Simulation summary

HSE06 + spin-orbit coupling run on stannite SnCdCu2S4 (space group I-42m, No. 121) finished: Seebeck coefficient along a at zero doping and T = 600 K = -552 uV/K, Seebeck coefficient along a at zero doping and T = 900 K = -338 uV/K, undoped c-axis Seebeck coefficient at 600 K = -622 uV/K, undoped c-axis Seebeck coefficient at 900 K = -403 uV/K
r²SCAN run on RhCu2 (space group P-3m1) finished: spectral reflectance R(λ) at 450 nm = 63 %, spectral reflectance R(λ) at 550 nm = 68 %, spectral reflectance R(λ) at 633 nm = 70 %, spectral reflectance R(λ) at 650 nm = 71 %
r²SCAN run on Hf2PSe2 (space group R-3m, No. 166) finished: a-axis plasma energy = 4.6 eV, plasma frequency ω_p along c = 1.1 eV
HSE06 + spin-orbit coupling run on wurtzite InAs (space group P63mc), holes finished: (S²σ/τ)_max at T = 300 K = 4.2 ×10¹⁰ W/(m K² s), (S²σ/τ)_max at T = 600 K = 16 ×10¹⁰ W/(m K² s), (S²σ/τ)_max at T = 900 K = 33 ×10¹⁰ W/(m K² s)
r2SCAN + spin-orbit coupling run on LaRbS2 (space group R-3m, No. 166), electron carriers finished: S at carrier concentration 1e+18 cm⁻³ and T = 600 K = -645 uV/K, S at carrier concentration 1e+19 cm⁻³ and T = 600 K = -447 uV/K, S at carrier concentration 1e+20 cm⁻³ and T = 600 K = -253 uV/K, S at carrier concentration 1e+21 cm⁻³ and T = 600 K = -93 uV/K
r²SCAN run on Al3ZnAg2 (space group P4/mmm, No. 123) finished: imaginary dielectric function ε_2 (interband only) at 0.5 eV = 143, imaginary dielectric function ε_2 (interband only) at 0.75 eV = 73, imaginary dielectric function ε_2 (interband only) at 1 eV = 68, imaginary dielectric function ε_2 (interband only) at 1.25 eV = 34, imaginary dielectric function ε_2 (interband only) at 1.5 eV = 18, imaginary dielectric function ε_2 (interband only) at 2 eV = 17
r²SCAN run on Rh4ZrY3 (space group P4/mmm, No. 123) finished: T_c assuming an effective Coulomb repulsion μ* of 0.10 = 0.00 K, T_c assuming an effective Coulomb repulsion μ* of 0.16 = 0.00 K
r²SCAN run on AgGaAl4 (space group P21/m) finished: modulus of rigidity = 28.6 GPa, tensile modulus = 77.6 GPa, Poisson's ratio σ = 0.36, density = 4.83 g/cm³, bulk modulus −V(∂P/∂V) = 89.2 GPa, universal elastic anisotropy (A_U) = 0.38